Simulation summary

When conduction electrons in K2Au2P2Se6 in C2/m is calculated with r2SCAN + spin-orbit coupling, the thermoelectric power at 300 K and a carrier density of 1e+18 cm⁻³ is -434 uV/K, the thermoelectric power at 300 K and a carrier density of 1e+19 cm⁻³ is -242 uV/K, the thermoelectric power at 300 K and a carrier density of 1e+20 cm⁻³ is -92 uV/K and the thermoelectric power at 300 K and a carrier density of 1e+21 cm⁻³ is -28 uV/K.
We ran HSE06 + spin-orbit coupling on holes in Sr2MgGe2O7 in P-421m (remark: The holes are so heavy that they may hop rather than move in bands, which the calculation assumes) and found that its thermoelectric power at 300 K and a carrier density of 1e+18 cm⁻³ is 826 uV/K, its thermoelectric power at 300 K and a carrier density of 1e+19 cm⁻³ is 628 uV/K, its thermoelectric power at 300 K and a carrier density of 1e+20 cm⁻³ is 430 uV/K and its thermoelectric power at 300 K and a carrier density of 1e+21 cm⁻³ is 236 uV/K.
We ran r2SCAN + spin-orbit coupling on positive charge carriers (holes) in ordered AuTe0.5S0.5 in Cm (remark: The undoped crystal's own electrons and holes change the coefficient by 10 μV/K or more up to 10²⁰ per cm³ at 300 K, up to 10²¹ at 600 K and up to 10²¹ at 900 K, and the second set's often at heavier doping and lower temperature too. Those values, of which some even have their sign reversed, hang on the overlap, and on giving electrons and holes the same relaxation time. r2SCAN can close a real gap. HSE06 gives these bands no gap) and found that its thermoelectric power at 300 K and a carrier density of 1e+18 cm⁻³ is -5 uV/K, its thermoelectric power at 300 K and a carrier density of 1e+19 cm⁻³ is -4 uV/K, its thermoelectric power at 300 K and a carrier density of 1e+20 cm⁻³ is 7 uV/K and its thermoelectric power at 300 K and a carrier density of 1e+21 cm⁻³ is 34 uV/K.
When electrons in C10H18O4Pb in P-1 is calculated with HSE06 + spin-orbit coupling (remark: The electrons are so heavy that they may hop rather than move in bands, which the calculation assumes), the thermoelectric power at 300 K and a carrier density of 1e+18 cm⁻³ is -660 uV/K, the thermoelectric power at 300 K and a carrier density of 1e+19 cm⁻³ is -461 uV/K, the thermoelectric power at 300 K and a carrier density of 1e+20 cm⁻³ is -260 uV/K and the thermoelectric power at 300 K and a carrier density of 1e+21 cm⁻³ is -48 uV/K.
We ran HSE06 + spin-orbit coupling on positive charge carriers (holes) in bismuth copper oxyselenide in P4/nmm and found that its thermoelectric power at 300 K and a carrier density of 1e+18 cm⁻³ is 652 uV/K, its thermoelectric power at 300 K and a carrier density of 1e+19 cm⁻³ is 454 uV/K, its thermoelectric power at 300 K and a carrier density of 1e+20 cm⁻³ is 264 uV/K and its thermoelectric power at 300 K and a carrier density of 1e+21 cm⁻³ is 104 uV/K.
We ran r2SCAN + spin-orbit coupling on positive charge carriers (holes) in rock-salt thulium bismuthide (remark: The undoped crystal's own electrons and holes change the coefficient by 10 μV/K or more up to 10²¹ per cm³ at 300 K, up to 10²¹ at 600 K and up to 10²¹ at 900 K, and the second set's often at heavier doping and lower temperature too. Those values, of which some even have their sign reversed, hang on the overlap, and on giving electrons and holes the same relaxation time. r2SCAN can close a real gap. In the DFT code and without spin-orbit coupling, HSE06 gives these bands no gap) and found that its thermoelectric power at 300 K and a carrier density of 1e+18 cm⁻³ is -6 uV/K, its thermoelectric power at 300 K and a carrier density of 1e+19 cm⁻³ is -6 uV/K, its thermoelectric power at 300 K and a carrier density of 1e+20 cm⁻³ is -6 uV/K and its thermoelectric power at 300 K and a carrier density of 1e+21 cm⁻³ is -1 uV/K.
We ran r2SCAN + spin-orbit coupling on positive charge carriers (holes) in NbNiAs in Pnma (remark: The undoped crystal's own electrons and holes change the coefficient by 10 μV/K or more up to 10²¹ per cm³ at 300 K, up to 10²¹ at 600 K and up to 10²¹ at 900 K, and the second set's often at heavier doping and lower temperature too. Those values, of which some even have their sign reversed, hang on the overlap, and on giving electrons and holes the same relaxation time. r2SCAN can close a real gap. HSE06 gives these bands no gap) and found that its thermoelectric power at 300 K and a carrier density of 1e+18 cm⁻³ is 14 uV/K, its thermoelectric power at 300 K and a carrier density of 1e+19 cm⁻³ is 15 uV/K, its thermoelectric power at 300 K and a carrier density of 1e+20 cm⁻³ is 19 uV/K and its thermoelectric power at 300 K and a carrier density of 1e+21 cm⁻³ is 30 uV/K.
We ran HSE06 + spin-orbit coupling on conduction electrons in Ba5Ti2N6 in P-1 and found that its thermoelectric power at 300 K and a carrier density of 1e+18 cm⁻³ is -508 uV/K, its thermoelectric power at 300 K and a carrier density of 1e+19 cm⁻³ is -312 uV/K, its thermoelectric power at 300 K and a carrier density of 1e+20 cm⁻³ is -134 uV/K and its thermoelectric power at 300 K and a carrier density of 1e+21 cm⁻³ is -36 uV/K.
When holes in CdSnSbAs in Cc is calculated with r2SCAN + spin-orbit coupling (remark: The undoped crystal's own electrons and holes change the coefficient by 10 μV/K or more up to 10¹⁹ per cm³ at 300 K, up to 10¹⁹ at 600 K and up to 10²⁰ at 900 K, and the second set's often at heavier doping and lower temperature too. Those values, of which some even have their sign reversed, hang on the gap, and on giving electrons and holes the same relaxation time. r2SCAN usually makes a gap too narrow. HSE06 gives these bands a gap of 0.09 eV), the thermoelectric power at 300 K and a carrier density of 1e+18 cm⁻³ is 33 uV/K, the thermoelectric power at 300 K and a carrier density of 1e+19 cm⁻³ is 177 uV/K, the thermoelectric power at 300 K and a carrier density of 1e+20 cm⁻³ is 84 uV/K and the thermoelectric power at 300 K and a carrier density of 1e+21 cm⁻³ is 33 uV/K.
When holes in La4N2Te2S in C2/m is calculated with HSE06 + spin-orbit coupling, the thermoelectric power at 300 K and a carrier density of 1e+18 cm⁻³ is 455 uV/K, the thermoelectric power at 300 K and a carrier density of 1e+19 cm⁻³ is 264 uV/K, the thermoelectric power at 300 K and a carrier density of 1e+20 cm⁻³ is 111 uV/K and the thermoelectric power at 300 K and a carrier density of 1e+21 cm⁻³ is 42 uV/K.
We ran HSE06 + spin-orbit coupling on positive charge carriers (holes) in cesium guanidinate in Pnma and found that its thermoelectric power at 300 K and a carrier density of 1e+18 cm⁻³ is 651 uV/K, its thermoelectric power at 300 K and a carrier density of 1e+19 cm⁻³ is 453 uV/K, its thermoelectric power at 300 K and a carrier density of 1e+20 cm⁻³ is 258 uV/K and its thermoelectric power at 300 K and a carrier density of 1e+21 cm⁻³ is 91 uV/K.
We ran r2SCAN + spin-orbit coupling on positive charge carriers (holes) in SNAS (Sr3Al3NbSi2O14) and found that its thermoelectric power at 300 K and a carrier density of 1e+18 cm⁻³ is 752 uV/K, its thermoelectric power at 300 K and a carrier density of 1e+19 cm⁻³ is 553 uV/K, its thermoelectric power at 300 K and a carrier density of 1e+20 cm⁻³ is 354 uV/K and its thermoelectric power at 300 K and a carrier density of 1e+21 cm⁻³ is 151 uV/K.